First-principles data

the study of a defect in HSE06 (with r2SCAN's lattice and size correction) gives an As-site vacancy (V(As)) in CuAsSe [Pbcn] a defect's deepest level by HSE06, from the nearer band edge of 0.20 eV.